First-principles data

Mg3PdZn (C2/m) | PBEsol | unit cell volume: 346.6 Å³ | number of atoms in the cell: 20
InSbS3 (No. 62) | PBEsol | volume of the conventional unit cell (Z = 4): 463.6 Å³
InGa3NSb3 (No. 156) | PET-MAD-S 1.6 (machine-learned potential) | volume of the conventional unit cell: 206.8 Å³ | number of atoms in the cell: 8 | volume per atom: 25.84 Å³
Ti4N (C2/m) | r²SCAN | unit cell volume (10 atoms): 144.9 Å³
HfWS4 (No. 12) | rev-vdW-DF2 | cell volume (Z = 2): 233.8 Å³
rhombohedral dibismuth triselenide (No. 166) | r2SCAN+D3(BJ) | unit-cell volume (hexagonal axes): 434.9 Å³ | number of formula units Z: 3 | volume per atom: 28.99 Å³
Lu15MgTi7SbO40 (No. 1) | r2SCANh | volume of the conventional unit cell: 889.0 Å³ | number of formula units Z: 1 | volume per atom: 13.89 Å³
BiSbSSe2 (No. 156) | rVV10 | unit cell volume (5 atoms): 142.9 Å³
Au2SbSe (No. 166) | r²SCAN | cell volume V (hexagonal axes, Z = 3): 260.8 Å³
NaInSnO4 (No. 82) | r²SCAN | volume of the unit cell: 253.3 Å³ | number of formula units Z: 2 | volume per atom: 18.09 Å³
TaNb2CN2 (Amm2) | PET-OMat-S (machine-learned potential) | unit cell volume: 135.0 Å³ | number of formula units Z: 2
Cs3ScSb2 (No. 72) | r2SCAN+rVV10 | volume of the conventional unit cell (Z = 4): 1117 Å³
Li6MgNi7O16 (No. 2) | r²SCAN | unit-cell volume (Z = 1): 265.5 Å³
TiTaC (No. 156) | PET-OMat-S (machine-learned potential) | unit cell volume (Z = 1): 40.65 Å³
cadmium(II) selenide (No. 136) | Stillinger-Weber (force field) | volume of the unit cell: 241.0 Å³ | number of formula units Z: 4
ZrTaTi2Si4 (No. 47) | PBEsol | unit cell volume (Z = 1): 123.1 Å³ | volume per atom: 15.38 Å³
TiW2C2 (Immm) | r2SCAN+D3(BJ) | cell volume V: 115.9 Å³ | number of formula units Z: 2
ReO3-type uranic oxide | HSE06 | unit cell volume: 69.36 Å³ | number of formula units Z: 1
Ca2LaZn2Si2O8(AsO4) (No. 142) | r²SCAN | unit cell volume: 1880 Å³ | number of formula units Z: 8
tetragonal zircon bismuth vanadium tetraoxide | PBEsol | unit-cell volume (24 atoms): 341.7 Å³ | volume per atom: 14.24 Å³
WN (P63/mmc) | PET-OMat-S (machine-learned potential) | cell volume: 82.40 Å³ | number of atoms in the cell: 8
Rh2TaAl (No. 123) | r²SCAN | unit cell volume: 57.60 Å³ | number of formula units Z: 1
Ga2AlPAs2 (Cm) | PBEsol | volume of the conventional unit cell (12 atoms): 262.7 Å³ | volume per atom: 21.89 Å³
Mg3CuGa3Ge2 (No. 189) | PBEsol | conventional cell volume (9 atoms): 155.9 Å³